Simulation summary

| crystal | symmetry | theory | remark | result |
|---|---|---|---|---|
| La2AgSi2 | C2/m, No. 12 | PET-OMAD-S (machine-learned potential) | - | cell volume (20 atoms) 461.1 Å³ |
| MgNi2O3 | Immm | r2SCAN+U | - | volume of the conventional unit cell (12 atoms) 110.2 Å³ |
| LaAlPb | I41md, No. 109 | PET-MAD-S 1.6 (machine-learned potential) | - | unit cell volume 334.5 Å³; number of atoms in the cell 12; volume per atom 27.88 Å³ |
| Ti7Ta8PtC16 | P-1, No. 2 | r2SCAN | - | unit-cell volume (32 atoms) 342.7 Å³ |
| RbCl | R3m, No. 160 | HSE06 | - | cell volume (hexagonal axes) 442.8 Å³; number of formula units Z 6 |
| SrCaZnTe3 | Cmcm, No. 63 | HISS | - | unit cell volume (Z = 4) 772.4 Å³; volume per atom 32.18 Å³ |
| Al3Ga3PAs2Sb3 | Cm | HSE06 | - | unit cell volume 611.1 Å³; number of formula units Z 2; volume per atom 25.46 Å³ |
| MnPt4 | I4/m, No. 87 | HSE06 | not the ground state | unit cell volume 152.4 Å³; number of atoms in the cell 10; volume per atom 15.24 Å³ |
| Ru2PtCuAl2 | P4/mmm | PET-MAD-S 1.6 (machine-learned potential) | - | volume of the conventional unit cell (Z = 1) 80.56 Å³ |
| MnTi3Se6 | R-3, No. 148 | r2SCAN+rVV10 | - | unit cell volume (hexagonal axes) 619.8 Å³; number of formula units Z 3; volume per atom 20.66 Å³ |
| Rb2ZrClI5 | I4mm, No. 107 | HSE06 | - | volume of the conventional unit cell 786.7 Å³; number of formula units Z 2 |
| rock-salt YbS | Fm-3m | r2SCAN | - | unit cell volume 171.7 Å³; number of atoms in the cell 8 |
| Nb3Co8Pt | P3m1, No. 156 | r2SCAN | - | cell volume V 152.7 Å³; number of formula units Z 1 |
| SiO2 | Pna21, No. 33 | vdW-DF3-opt2 | - | cell volume (Z = 4) 170.0 Å³ |
| TiRhCuSn | F-43m | LDA | - | cell volume (Z = 4) 235.8 Å³ |
| ScNbS4 | I-4, No. 82 | PBE+D3(BJ) | - | volume of the conventional unit cell 309.7 Å³; number of atoms in the cell 12; volume per atom 25.81 Å³ |